Calculated properties

beta-PbO (space group Pbcm); v2-sregTM (remark: doubtful); directionally averaged hole effective mass (harmonic mean) 2.249 m_e
ordered Cd0.5Zn0.5Te0.25S0.75 (space group Cm); HSE06 hybrid DFT (remark: doubtful); directionally averaged hole effective mass (harmonic mean) 0.476 m_e
CrS2 (chromium sulfide) (space group R3m), 2D slab, 4 layers thick; DFT-LDA; directionally averaged hole effective mass (harmonic mean) 1.878 m_e
Ba3In2O5Se (space group P4/mmm); DFT-LDA (remark: doubtful: the gap is so narrow that the bands may be inverted); directionally averaged hole effective mass (harmonic mean) 0.617 m_e
Ba4CdO5 (barium cadmium oxide) (space group I4/m); rSCAN (remark: doubtful); directionally averaged hole effective mass (harmonic mean) 1.281 m_e
CCl3F3Ge (space group C2/m); HSE06+D3(BJ) (remark: doubtful); directionally averaged hole effective mass (harmonic mean) 4.592 m_e
ilmenite-type ZnSiO3 (space group R-3), +3.6% uniaxial strain along [0001]; r2SCAN meta-GGA (remark: doubtful); directionally averaged hole effective mass (harmonic mean) 1.789 m_e
BaAl2O4 (space group P6322), -1.2% biaxial strain in the (0001) plane; HSE06 hybrid DFT (remark: doubtful); directionally averaged hole effective mass (harmonic mean) 2.038 m_e
CsNa2LaI6 (cesium sodium lanthanum iodide) (space group R3); HLE17 (remark: doubtful); directionally averaged hole effective mass (harmonic mean) 3.160 m_e
C3ClN (space group P21/m); DFT-LDA (remark: doubtful); directionally averaged hole effective mass (harmonic mean) 1.766 m_e
Au2TiSe3 (gold titanium selenide) (space group Imm2); mTASK; directionally averaged hole effective mass (harmonic mean) 0.462 m_e
Mg2Pb4I11Br (space group Pm); r²SCAN+rVV10; directionally averaged hole effective mass (harmonic mean) 1.193 m_e; G_VRH 7.40 GPa; E_VRH 19.10 GPa; Voigt-Reuss-Hill Poisson ratio ν_VRH 0.291